Ag-Au-Sn compound Ag5Au2Sn (Pbam, orthorhombic)
functional: DFT-r2SCAN
field gradient Vzz (Sn): -3.37 ×10²¹ V/m²
field gradient's asymmetry (Sn): 0.51

rubidium promethium zirconium sulfide Rb3Pm3ZrS8 (R-3m, rhombohedral)
functional: DFT-HSE06
remark: 4f levels left out
computed least direct gap: 2.72 eV

calcium zinc silicide Ca2ZnSi (P21/m, monoclinic)
functional: DFT-r2SCAN
interband ε2 (3 eV): 11
interband ε2 (5 eV): 5.6

ordered Ta0.5Nb1.5Ni (Fmm2, orthorhombic), (110)-oriented surface, nonmagnetic calculation
functional: DFT-r2SCAN
work function: 4.17 eV